First-principles data

With DFT (PBE), we obtain for Ho$_{2}$Hf$_{3}$CrSb$_{3}$ (P6$_{3}$/mcm, hexagonal) a conventional cell volume (Z = 2) of 399.8 Å³ and a volume per atom of 22.21 Å³.
With r2SCAN+rVV10, we obtain for ThPSe (P4/nmm, tetragonal) a conventional cell volume of 139.0 Å³ and a number of atoms in the cell of 6.
With DFT (PBE), we obtain for CoBeB (Pnma) a conventional cell volume (12 atoms) of 99.24 Å³.
With PET-OMat-S (machine-learned potential), we obtain for TiMnCo$_{6}$ (P4/mmm, tetragonal) a conventional cell volume of 86.04 Å³ and a number of atoms in the cell of 8.
Calculations on LuTaRu$_{6}$B (F$\bar{4}$3m, cubic) with DFT (r2SCAN) yield a conventional cell volume (Z = 4) of 510.5 Å³.
With DFT (r2SCAN), we obtain for SrSnSe$_{2}$ (R$\bar{3}$m, rhombohedral) a conventional cell volume (hexagonal axes, Z = 3) of 354.4 Å³.
With r2SCAN+U, we obtain for K$_{3}$Mn$_{2}$F$_{9}$ (R3m, rhombohedral) a conventional cell volume (hexagonal axes, Z = 3) of 656.5 Å³.
With DFT (r2SCAN), we obtain for Ti3CAs (Cmcm) a conventional cell volume (Z = 4) of 273.8 Å³.
With DFT (PBEsol), we obtain for Sr$_{2}$IrBiO$_{6}$ (P$\bar{1}$, triclinic) (remark: not the ground state) a conventional cell volume (10 atoms) of 141.0 Å³ and a volume per atom of 14.10 Å³.
With DFT (r2SCAN), we obtain for LiHfIrGe (F$\bar{4}$3m, cubic) a conventional cell volume (16 atoms) of 240.6 Å³ and a volume per atom of 15.04 Å³.
Calculations on 1T-RhTe$_{2}$ (P$\bar{3}$m1, trigonal) with DFT (LDA) yield a conventional cell volume of 69.16 Å³ and a number of formula units Z of 1.
Calculations on GeSe3S (P-1) with r2SCAN+rVV10 yield a conventional cell volume (Z = 2) of 273.3 Å³.